Computed values

* MgScZr (space group P4/nmm), neutral antisite Sc on the Zr sublattice, 24-atom supercell, referenced to the pure elements: DFT-LDA (remark: doubtful: it includes the strain energy of another functional's geometry) ΔEf -0.02 eV
* Ta2RuNiSi2 (space group R3m), neutral Si-on-Ni antisite, 24-atom cell, from the pure elements: DFT (PBEsol) ΔEf 3.74 eV
* La3Pt2NiIn3 (space group P31m), neutral In interstitial, 27-atom supercell, referenced to the pure elements: optB86b-vdW (remark: doubtful: it includes the strain energy of another functional's geometry) ΔEf 2.58 eV
* WMo7N4 (space group Pmm2), neutral Mo vacancy (site 4 of 7), 24-atom supercell, referenced to the pure elements: DFT-LDA (remark: doubtful: it includes the strain energy of another functional's geometry) ΔEf 1.95 eV
* ScPd5S (space group P4/mmm), neutral Sc interstitial, 28-atom supercell, referenced to the pure elements: PET-OMAD-S (machine-learned potential) ΔEf -0.59 eV
* KCuHfS3 (space group Cmcm), neutral Cu vacancy, 36-atom supercell, referenced to the pure elements: DFT (PBEsol) ΔEf 1.22 eV
* Zr6CI12 (space group R-3), neutral I vacancy (2-fold site), 38-atom cell, from the pure elements: DFT (PBEsol) ΔEf 3.07 eV
* ZnTeO4 (space group P2_1/c), neutral O vacancy, at the O-rich extreme: DFT (r2SCAN) ΔEf 1.42 eV